Calculated properties

r2SCAN gives tetragonal Al2Cu2PtRhTi2 (P-4m2, No. 115) a Ti 3d projected DOS at the Fermi level (states/eV per Ti atom) of 1.56, a Rh 4d projected DOS at the Fermi level (states/eV per Rh atom) of 0.39, a Pt 5d projected DOS at the Fermi level (states/eV per Pt atom) of 0.21, a Cu 3d projected DOS at the Fermi level (states/eV per Cu atom) of 0.31 and an Al 3p projected DOS at the Fermi level (states/eV per Al atom) of 0.40.
r2SCAN gives tetragonal PdNiY2C (P4/mmm, No. 123) an Y 4d projected DOS at the Fermi level (states/eV per Y atom) of 0.45, a Ni 3d projected DOS at the Fermi level (states/eV per Ni atom) of 0.62, a Pd 4d projected DOS at the Fermi level (states/eV per Pd atom) of 0.12 and a C 2p projected DOS at the Fermi level (states/eV per C atom) of 0.28.
r2SCAN gives tetragonal Al2CuCr (P4/mmm, No. 123) a Cr 3d projected DOS at the Fermi level (states/eV per Cr atom) of 1.06, a Cu 3d projected DOS at the Fermi level (states/eV per Cu atom) of 0.12 and an Al 3p projected DOS at the Fermi level (states/eV per Al atom) of 0.21.
r2SCAN gives trigonal Pd3Rh2Sc4 (P-3m1, No. 164) a Sc 3d projected DOS at the Fermi level (states/eV per Sc atom) of 0.56, a Rh 4d projected DOS at the Fermi level (states/eV per Rh atom) of 0.35 and a Pd 4d projected DOS at the Fermi level (states/eV per Pd atom) of 0.20.
r2SCAN gives tetragonal Cu4Pd (P42/m, No. 84) a Pd 4d projected DOS at the Fermi level (states/eV per Pd atom) of 0.24 and a Cu 3d projected DOS at the Fermi level (states/eV per Cu atom) of 0.11.
r2SCAN predicts that tetragonal PtIr3Rh12 (P4/mmm, No. 123) has a Rh 4d projected DOS at the Fermi level (states/eV per Rh atom) of 1.13, an Ir 5d projected DOS at the Fermi level (states/eV per Ir atom) of 1.06 and a Pt 5d projected DOS at the Fermi level (states/eV per Pt atom) of 0.84.
r2SCAN gives tetragonal Ga4AgIr3Sr2 (P-4m2, No. 115) a Sr 4d projected DOS at the Fermi level (states/eV per Sr atom) of 0.31, an Ir 5d projected DOS at the Fermi level (states/eV per Ir atom) of 0.49, an Ag 4d projected DOS at the Fermi level (states/eV per Ag atom) of 0.078, a Ga 4s projected DOS at the Fermi level (states/eV per Ga atom) of 0.057 and a Ga 4p projected DOS at the Fermi level (states/eV per Ga atom) of 0.41.
r2SCAN+rVV10 predicts that monoclinic RhSrSb (P21/c, No. 14) has a Sr 4d projected DOS at the Fermi level (states/eV per Sr atom) of 0.15, a Rh 4d projected DOS at the Fermi level (states/eV per Rh atom) of 0.27, a Sb 5s projected DOS at the Fermi level (states/eV per Sb atom) of 0.020 and a Sb 5p projected DOS at the Fermi level (states/eV per Sb atom) of 0.23.
r2SCAN predicts that tetragonal Ni2ZrLa (P4/mmm, No. 123) has a La 5d projected DOS at the Fermi level (states/eV per La atom) of 1.04, a La 4f projected DOS at the Fermi level (states/eV per La atom) of 0.13, a Zr 4d projected DOS at the Fermi level (states/eV per Zr atom) of 0.82 and a Ni 3d projected DOS at the Fermi level (states/eV per Ni atom) of 0.45.
r2SCAN+rVV10 predicts that monoclinic BiLa6Se5 (C2/m, No. 12) has a La 5d projected DOS at the Fermi level (states/eV per La atom) of 0.74, a La 4f projected DOS at the Fermi level (states/eV per La atom) of 0.17, a Bi 6s projected DOS at the Fermi level (states/eV per Bi atom) of 0.002, a Bi 6p projected DOS at the Fermi level (states/eV per Bi atom) of 0.13 and a Se 4p projected DOS at the Fermi level (states/eV per Se atom) of 0.055.
r2SCAN gives Ca5Bi (Cmmm) a Ca 3d projected DOS at the Fermi level (states/eV per Ca atom) of 0.52, a Bi 6s projected DOS at the Fermi level (states/eV per Bi atom) of 0.007 and a Bi 6p projected DOS at the Fermi level (states/eV per Bi atom) of 0.13.
r2SCAN gives hexagonal NiSc6Ge2 (P-62m, No. 189) a Sc 3d projected DOS at the Fermi level (states/eV per Sc atom) of 0.75, a Ni 3d projected DOS at the Fermi level (states/eV per Ni atom) of 0.35, a Ge 4s projected DOS at the Fermi level (states/eV per Ge atom) of 0.008 and a Ge 4p projected DOS at the Fermi level (states/eV per Ge atom) of 0.27.
r2SCAN predicts that orthorhombic GaZn3Hf4 (Pmmm, No. 47) has a Hf 5d projected DOS at the Fermi level (states/eV per Hf atom) of 0.85, a Zn 3d projected DOS at the Fermi level (states/eV per Zn atom) of 0.011, a Ga 4s projected DOS at the Fermi level (states/eV per Ga atom) of 0.008 and a Ga 4p projected DOS at the Fermi level (states/eV per Ga atom) of 0.18.
r2SCAN predicts that trigonal Fe8TaSc3 (P3m1, No. 156) has a Sc 3d projected DOS at the Fermi level (states/eV per Sc atom) of 0.20, a Ta 5d projected DOS at the Fermi level (states/eV per Ta atom) of 0.48 and a Fe 3d projected DOS at the Fermi level (states/eV per Fe atom) of 0.21.
r2SCAN gives cubic AlAuAgCu (F-43m, No. 216) a Cu 3d projected DOS at the Fermi level (states/eV per Cu atom) of 0.094, an Ag 4d projected DOS at the Fermi level (states/eV per Ag atom) of 0.050, an Au 5d projected DOS at the Fermi level (states/eV per Au atom) of 0.077 and an Al 3p projected DOS at the Fermi level (states/eV per Al atom) of 0.40.
r2SCAN gives ScZr3Ni2 (Pmc21) a Sc 3d projected DOS at the Fermi level (states/eV per Sc atom) of 0.63, a Zr 4d projected DOS at the Fermi level (states/eV per Zr atom) of 0.84 and a Ni 3d projected DOS at the Fermi level (states/eV per Ni atom) of 0.33.